Simulation summary

magnesium nickel tantalum oxide (Mg5Ni3Ta4O18) (P3) was studied in r²SCAN+U, where its K_0 equals 173 GPa. Sr on Ag's site in chalcopyrite AgInS2 (I-42d) (in the growth that favours it most) was studied in r²SCAN with HSE06 band edges, where its formation energy E_f of the defect with charge +1 for a Fermi level at the top of the valence band equals 0.03 eV and its formation energy E_f of the defect with charge 0 for a Fermi level at the top of the valence band equals 1.47 eV. Within r2SCAN meta-GGA, intermetallic MnCo2In (Fm-3m) is found to have a formation energy per atom of 0.00 eV atom⁻¹. Within r²SCAN+rVV10, C12H24Br2FeN24O6 (P-1) is found to have an average Bader charge of Fe of 1.39 e, an average Bader charge of C of 1.07 e, an average Bader charge of O of -1.25 e, an average Bader charge of N of -0.63 e, an average Bader charge of H of 0.41 e and an average Bader charge of Br of -0.73 e. tantalum nickel sulfide (Ta2Ni3S8) (Pbam) (at 300 K) was studied in r2SCAN meta-GGA, where its phonon frequency below which 50% of the heat is carried equals 57 cm^-1 and its phonon frequency below which 90% of the heat is carried equals 143 cm^-1. C30H22 (P-1) was studied in r²SCAN+rVV10, where its minimum carbon–hydrogen bond distance d_min equals 1.08 angstrom and its first-neighbor distance r(C–C) equals 1.39 angstrom. Within r2SCAN meta-GGA, terbium iridium germanide (Tb5Ir4Ge10) (P4/mbm) is found to have a Tb 5d partial density of states at the Fermi level per eV per Tb atom of 0.41, an Ir 5d partial density of states at the Fermi level per eV per Ir atom of 0.38, a Ge 4s partial density of states at the Fermi level per eV per Ge atom of 0.026 and a Ge 4p partial density of states at the Fermi level per eV per Ge atom of 0.23. Ba4BiSbO (Cmcm) was studied in r²SCAN + SOC, where its valence-band spin splitting Δ_v equals 0.00 meV, its k-linear spin-splitting coefficient of the valence band equals 0.00 eV Å, its spin splitting Δ_CB equals 0.00 meV and its spin-splitting coefficient α for conduction electrons equals 0.00 eV Å.